Y3Au3Sb4 (I-43d)
functional: HSE06
calculated Eg: 1.0 eV